Simulation summary

compound & symmetry & system & theory & remark & result & observed \\
\hline
Li2W2O7 & P-1 & Zn_Li defect, lattice site 2i, frac. coords [0.14, 0.5, 0.77] & hybrid DFT (HSE06) & further charges may be stable & (1+/0) level relative to the valence band maximum 4.11 eV; (1+/0) level's depth below the conduction band minimum 1.01 eV & - \\
CuZn2AlS4 & I-42m & - & DFT (r2SCAN) & - & constant-volume specific heat (Cv, 298 K) 0.504 J g⁻¹ K⁻¹ & - \\
CaScZrPt2 & I-4m2 & - & DFT (r2SCAN) & - & ρ × λ (worst axis) 19.0 ×10⁻¹⁶ Ω m² & - \\
RbCuMoCl6 & C2 & - & r²SCAN+U+rVV10 & - & antiferromagnetic ordering temperature 35 K; magnetic transition temperature (MFA) 146 K; asymptotic Curie temperature -79 K; magnon energy bandwidth 77 meV; highest magnon speed 8.6 km/s & - \\
BaGe2As2 & P4_2mc & V_As defect & r²SCAN+rVV10 with HSE06 band edges & - & zero-phonon transition energy for electron capture by the q = 0 defect 0.50 eV; Franck–Condon shift for electron capture at charge 0 0.17 eV; average phonon energy ⟨ħω⟩ for electron trapping at a defect of charge 0 16 meV; Huang–Rhys factor S (lower bound, electron capture, q = 0) 10.8; classical nonradiative multiphonon (NMP) barrier for electron capture in charge state 0 0.16 eV; PL peak position for radiative electron capture by the 0 charge state 0.33 eV & - \\
Hf2NbCo & P4/mmm & - & DFT (r2SCAN) & - & absolute value of eQV_zz/h at the niobium nucleus 3.25 MHz; highest Nb NQR frequency 0.541 MHz; principal EFG component Vzz at the Co site -1.36 ×10²¹ V/m²; quadrupole asymmetry parameter for cobalt 0.00; absolute value of eQV_zz/h at the cobalt nucleus 13.8 MHz; highest Co NQR frequency 2.96 MHz & - \\
Zn4(P2S6)3 & C2/m & - & r²SCAN+rVV10 & - & calculated band gap Eg 1.97 eV & - \\
AgInTeSe & P1 & P1 ordering, 58% unlike pairs & hybrid DFT (HSE06) & - & calculated band gap Eg 0.90 eV & - \\
Ba2Y2Zn8O13 & Cm & - & DFT (r2SCAN) & - & energy above the ground-state hull 45 meV/atom; cohesive energy (E_coh) 4.68 eV atom⁻¹; ρ_calc 5.53 g cm⁻³ & - \\
ordered Sn0.375Ge0.625 & Cm & biaxially strained by +3% in the (001) plane & DFT (PBEsol) & - & lowest zone-centre optic mode frequency (negative when imaginary) 40.35 cm⁻¹ & - \\
Cs2MnBr4 & Pnma & - & hybrid DFT (HSE06) & - & magnitude of the largest Mn magnetic moment within atomic spheres 4.39 Bohr magnetons & - \\
ScSbTe3 & Pnma & - & hybrid DFT (HSE06) & - & calculated Eg^dir 1.21 eV & - \\
YbPb & P4/mmm & - & DFT (r2SCAN) & - & calculated band gap Eg 0.00 eV & - \\
C8H16BrCoN4O5 & P2_1/m & - & r²SCAN+rVV10 & - & nearest-neighbour H–O distance 1.00 angstrom; nearest-neighbour H–C distance 1.09 angstrom; nearest-neighbour N–C distance 1.29 angstrom; nearest-neighbour N–O distance 1.32 angstrom; nearest-neighbour N–Co distance 1.88 angstrom; nearest-neighbour Co–Br distance 2.38 angstrom & - \\
cubic ScAl3(111)/trigonal HfS2(0001) stack & - & - & r²SCAN+rVV10 & - & shortest film–substrate distance 2.57 angstrom; interfacial dipole shift -0.80 eV & - \\
Ca2Ni3P4 & P-4m2 & - & DFT (r2SCAN) & - & C_abs/V of a small sphere in water (400–700 nm) 17 μm²/μm³; C_abs/V of a small sphere in water (700–1350 nm) 12 μm²/μm³ & - \\
Ba2CaCoV2F14 (100) surface & C2/c & terminated by half a layer of F over Ba, from the bulk band edges & r²SCAN+U & - & surface IP 4.89 eV & - \\
ZnSiSb2 & I-42d & - & r²SCAN+rVV10 & - & energy above the ground-state hull 40 meV/atom; cohesive energy (E_coh) 3.02 eV atom⁻¹; ρ_calc 5.16 g cm⁻³; formation energy with SOC 0.000 eV atom⁻¹ & - \\
In2SiSeS2 & P-1 & - & r²SCAN+rVV10 and r²SCAN & - & position of the strongest infrared absorption band 446 cm⁻¹; IR intensity of the most intense mode 622 km/mol; total IR intensity 2231 km/mol; frequency of the highest polar LO mode 546 cm⁻¹ & - \\
Cu5NiAl6 & Cmmm & - & PET-OMat-S (machine-learned potential) & without LO-TO splitting & highest optical phonon frequency at Γ 332 cm⁻¹ & - \\
Pt & Fm-3m & - & DFT (PBEsol) & - & unit-cell edge length a 3.917 angstrom; ρ_calc 21.56 g cm⁻³; mean NN distance 2.770 angstrom; minimum distance from Pt to any other atom 2.770 angstrom & a = 3.92 Å (cubic), density = 21.4 g/cm³ (fcc, 293 K) \\
Zr5Ga2Sb & I4/mcm & - & DFT (r2SCAN) & - & CIE L* 72; a* 1; CIE 1976 b* coordinate 1; CIELAB chroma 2 & - \\
CdCN2 & I-4m2 & - & DFT (r2SCAN) & - & lowest zone-centre optic mode frequency (negative when imaginary) 111.7 cm⁻¹; average electronic part of the relative permittivity 3.284; static refractive index n(0) averaged over directions 1.812; optical birefringence (extraordinary minus ordinary) 0.523 & - \\
alpha-HgCrO4 & - & - & r²SCAN + SOC & - & valence-band spin splitting 0.00 meV; VB spin-splitting coefficient α 0.00 eV Å; conduction band spin-splitting energy 0.00 meV; spin-splitting coefficient αCB 0.00 eV Å & - \\
ZnGeAs2 & P-4m2 & - & HSE06 + SOC & - & mh* in the heaviest direction 0.45 m_0; hole DOS effective mass 0.22 m_0; effective valence band density of states (300 K) 2.5e+18 cm^-3 & ZnGeAs2 (chalcopyrite, I-42d): hole mass = 0.4 m_e \\
Nb2Se9 & P-1 & - & HSE06 + SOC & - & intrinsic thermopower at 900 K -550 uV/K & - \\
Pd5AgSi & P4/mmm & - & DFT (PBEsol) & - & average volume per atom 15.0 A^3/atom & - \\
Be2CdS2Se & Cmc2_1 & - & hybrid DFT (HSE06) & - & ΔEf -0.97 eV atom⁻¹ & - \\
AuLi8 & I4/mmm & - & PET-MAD-S 1.6 (machine-learned potential) & - & ΔEf -0.18 eV atom⁻¹ & - \\
Ag2Zn7 & Cmcm & - & r²SCAN, with independent particles & - & k (film, λ = 193 nm) 1.59; film n at 193 nm 0.52 & - \\
Mn9(PO4)8 & P-1 & - & r²SCAN+U shifted to the HSE06 gap & - & calculated absorption onset energy minus bandgap 0.03 eV; photon energy at which the direct absorption coefficient reaches 10 μm⁻¹ 0.55 eV; direct absorption coefficient at 589 nm 1.4 per μm; ideal solar cell efficiency for a 0.5 μm thick absorber with direct absorption only 7.6 % & - \\
ScFe6Ge6 & P6/mmm & (0001) surface, ending in half a plane of Ge over Ge & DFT (r2SCAN) & - & local magnetic moment of the topmost Fe atoms 2.73 Bohr magnetons & - \\